First-principles data

Crystal  Space group  Case  Method  Result  expt.
Ru3TaAl2  P4/mmm, No. 123  -  PBEsol  elastic constant C33 406.4 GPa; elastic constant C44 108.0 GPa; Drude plasma energy (mean over directions) 4.902 eV; Drude plasma energy (in the basal plane) 4.987 eV; Drude plasma energy (along c) 4.728 eV; resistivity times mean free path, ρλ (mean over directions) 13.63 10⁻¹⁶ Ω m²  -
ScInN2  R3m  +0.8% biaxial strain in the (0001) plane  PBEsol  elastic constant C33 216.7 GPa; elastic constant C44 37.35 GPa; energy relative to the unstrained cell 1.547 meV/atom; mean in-plane stress, positive in tension 2.130 GPa; Poisson's ratio (Hill average) 0.346; longitudinal speed of sound in a polycrystal 6.154 km/s  -
rutile MgF2  -  -  PBEsol  elastic constant C33 195.6 GPa; elastic constant C44 51.93 GPa; Poisson's ratio (Hill average) 0.280; longitudinal speed of sound in a polycrystal 7.260 km/s; transverse speed of sound in a polycrystal 4.014 km/s; elastic Debye temperature 599.2 K  C33 = 199 GPa (tetragonal, single crystal, 298 K), C44 = 56.4 GPa (tetragonal, single crystal, 298 K), Poisson's ratio = 0.271 (tetragonal), longitudinal speed of sound = 7.41 km/s (rutile, polycrystal, 298 K, ultrasonic pulse), transverse speed of sound = 4.164 km/s (rutile, polycrystal, 298 K, ultrasonic pulse), Debye temperature = 535 K (tetragonal, single crystal)
alpha-AlLiO2  -  -  PBEsol  elastic constant C33 258.7 GPa; elastic constant C44 67.45 GPa; Poisson's ratio (Hill average) 0.205; longitudinal speed of sound in a polycrystal 9.315 km/s; transverse speed of sound in a polycrystal 5.673 km/s; elastic Debye temperature 931.0 K  AlLiO2 (phase not stated): Debye temperature = 676 K (calorimetric, low-temperature heat capacity)
Rh2SrP2  I4/mmm, No. 139  -  PBEsol  elastic constant C33 98.15 GPa; elastic constant C44 26.77 GPa; Poisson's ratio (Hill average) 0.303; longitudinal speed of sound in a polycrystal 4.820 km/s; transverse speed of sound in a polycrystal 2.562 km/s; elastic Debye temperature 326.2 K  -
hcp Y  -  -  r2SCAN  elastic constant C33 75.78 GPa; elastic constant C44 22.98 GPa; Drude plasma energy (mean over directions) 3.924 eV; Drude plasma energy (in the basal plane) 3.216 eV; Drude plasma energy (along c) 5.051 eV; resistivity times mean free path, ρλ (mean over directions) 10.73 10⁻¹⁶ Ω m²  C33 = 76.9 GPa (hexagonal, single crystal, 298 K, adiabatic), C44 = 24.31 GPa (hcp, single crystal, 300 K, adiabatic)
defect chalcopyrite Al2HgSe4  -  -  PBEsol  elastic constant C33 53.72 GPa; elastic constant C44 29.63 GPa; Poisson's ratio (Hill average) 0.267; longitudinal speed of sound in a polycrystal 3.451 km/s; transverse speed of sound in a polycrystal 1.946 km/s; elastic Debye temperature 219.4 K  -
BAlP2  P3m1, No. 156  -  PBEsol  elastic constant C33 303.4 GPa; elastic constant C44 54.53 GPa; Poisson's ratio (Hill average) 0.228; Vickers hardness (empirical estimate) 10.84 GPa; longitudinal speed of sound in a polycrystal 8.812 km/s; transverse speed of sound in a polycrystal 5.230 km/s  -
TiHfC2  P4/nmm, No. 129  -  r2SCAN  elastic constant C33 520.1 GPa; elastic constant C44 181.9 GPa; Poisson's ratio (Hill average) 0.194; longitudinal speed of sound in a polycrystal 7.401 km/s; transverse speed of sound in a polycrystal 4.558 km/s; elastic Debye temperature 665.2 K  -
Al2PSb  P3m1, No. 156  -  PBEsol  elastic constant C33 136.7 GPa; elastic constant C44 27.00 GPa; Poisson's ratio (Hill average) 0.279; Vickers hardness (empirical estimate) 5.124 GPa; longitudinal speed of sound in a polycrystal 5.632 km/s; transverse speed of sound in a polycrystal 3.119 km/s  -
Li4PH  I41/a, No. 88  -  vdW-DF2  elastic constant C33 73.80 GPa; elastic constant C44 24.95 GPa; highest zone-centre vibration of the computed cell 910.1 cm⁻¹; Poisson's ratio (Hill average) 0.230; longitudinal speed of sound in a polycrystal 6.961 km/s; transverse speed of sound in a polycrystal 4.122 km/s  -
AlBNAs  R3m, No. 160  -  PBEsol  elastic constant C33 349.3 GPa; elastic constant C44 70.61 GPa; Poisson's ratio (Hill average) 0.224; longitudinal speed of sound in a polycrystal 8.270 km/s; transverse speed of sound in a polycrystal 4.929 km/s; elastic Debye temperature 702.2 K  -
Co6MoNb  P-6m2, No. 187  -  PBEsol  elastic constant C33 534.3 GPa; elastic constant C44 127.1 GPa; Poisson's ratio (Hill average) 0.283; longitudinal speed of sound in a polycrystal 6.874 km/s; transverse speed of sound in a polycrystal 3.784 km/s; elastic Debye temperature 559.8 K  -
MgCdSe2  P-4m2  -  PBEsol  elastic constant C33 59.02 GPa; elastic constant C44 21.74 GPa; Poisson's ratio (Hill average) 0.363; longitudinal speed of sound in a polycrystal 3.939 km/s; transverse speed of sound in a polycrystal 1.826 km/s; elastic Debye temperature 203.7 K  -
wurtzite CuI  -  -  PBEsol  elastic constant C33 87.31 GPa; elastic constant C44 13.71 GPa; Poisson's ratio (Hill average) 0.348; longitudinal speed of sound in a polycrystal 3.437 km/s; transverse speed of sound in a polycrystal 1.660 km/s; elastic Debye temperature 186.9 K  CuI (zincblende, F-43m): longitudinal speed of sound = 2.797 km/s (single crystal, 300 K, Hill average of single-crystal constants, ultrasonic pulse), Debye temperature = 181 K
AlBN2  P-4m2, No. 115  -  PBEsol  elastic constant C33 516.2 GPa; elastic constant C44 212.9 GPa; Poisson's ratio (Hill average) 0.228; Vickers hardness (empirical estimate) 26.94 GPa; longitudinal speed of sound in a polycrystal 12.23 km/s; transverse speed of sound in a polycrystal 7.256 km/s  -
α-MoB2  -  -  PBEsol  elastic constant C33 413.6 GPa; elastic constant C44 155.1 GPa; highest zone-centre vibration of the computed cell 851.8 cm⁻¹; Poisson's ratio (Hill average) 0.279; longitudinal speed of sound in a polycrystal 8.482 km/s; transverse speed of sound in a polycrystal 4.695 km/s  -
HgSrO2  R-3m, No. 166  biaxially strained by +1.5% in the (0001) plane  PBEsol  elastic constant C33 178.3 GPa; elastic constant C44 6.21 GPa; energy relative to the unstrained cell 2.197 meV/atom; mean in-plane stress, positive in tension 1.233 GPa; Poisson's ratio (Hill average) 0.373  -
CaAgTeF  P4/nmm  -  LDA  elastic constant C33 84.62 GPa; elastic constant C44 33.39 GPa; Poisson's ratio (Hill average) 0.311; longitudinal speed of sound in a polycrystal 4.112 km/s; transverse speed of sound in a polycrystal 2.153 km/s; elastic Debye temperature 267.8 K  -
Nb2TiN3  P-6m2, No. 187  -  r2SCAN  elastic constant C33 795.1 GPa; elastic constant C44 156.5 GPa; Drude plasma energy (mean over directions) 2.710 eV; Drude plasma energy (in the basal plane) 3.163 eV; Drude plasma energy (along c) 1.424 eV; resistivity times mean free path, ρλ (mean over directions) 21.05 10⁻¹⁶ Ω m²  -
BiTlS2  R-3m, No. 166  -  PBEsol  elastic constant C33 63.54 GPa; elastic constant C44 31.84 GPa; Poisson's ratio (Hill average) 0.279; longitudinal speed of sound in a polycrystal 3.260 km/s; transverse speed of sound in a polycrystal 1.805 km/s; elastic Debye temperature 201.8 K  -
ZnHgS2  R3m, No. 160  -  PBEsol  elastic constant C33 121.3 GPa; elastic constant C44 20.63 GPa; Poisson's ratio (Hill average) 0.349; longitudinal speed of sound in a polycrystal 3.952 km/s; transverse speed of sound in a polycrystal 1.903 km/s; elastic Debye temperature 226.6 K  -
PtRuHfSi2  I-4m2, No. 119  -  PBEsol  elastic constant C33 381.1 GPa; elastic constant C44 73.91 GPa; Drude plasma energy (mean over directions) 5.009 eV; Drude plasma energy (in the basal plane) 4.390 eV; Drude plasma energy (along c) 6.061 eV; resistivity times mean free path, ρλ (mean over directions) 13.09 10⁻¹⁶ Ω m²  -
B3N2As  I-4m2  -  PBEsol  elastic constant C33 520.7 GPa; elastic constant C44 253.3 GPa; Poisson's ratio (Hill average) 0.161; Vickers hardness (empirical estimate) 33.77 GPa; longitudinal speed of sound in a polycrystal 10.94 km/s; transverse speed of sound in a polycrystal 6.951 km/s  -